| crystal | symmetry | system | theory | surface ionization potential (IP) [eV] |
|---|---|---|---|---|
| Cd5SSe2Te2(010) surface | Cm | 6.6 Å thick film | HSE06 hybrid DFT | 5.98 |
| Sr3Fe3SbSi2O14(10-10) surface | P321 | - | r2SCAN+U+rVV10 | 6.05 |
| PbCdBr2I2 | C2/m | sheet, 2 layers | r2SCAN+rVV10 | 6.72 |
| Zn3(AsO4)2 | P21/c | (011) surface, ending in O (out of AsO) over Zn, O, As (out of AsO) and O, from the bulk band edges | r2SCAN meta-GGA | 8.09 |
| BaWS4 | P21/c | (010) surface, ending in S over S and S, from the bulk band edges | HSE06 hybrid DFT | 6.79 |
| Ba2CaWO6 | I4/m | (101) surface, ending in half a plane of Ca over BaO, from the bulk band edges | HSE06 hybrid DFT | 4.14 |
| Sr4AlNbO8 | P21/c | (102) surface, ending in O over Nb, from the bulk band edges | r2SCAN meta-GGA | 5.49 |
| Bi2Se2Te(100) surface | Immm | 12.7 Å thick film | HSE12s | 5.60 |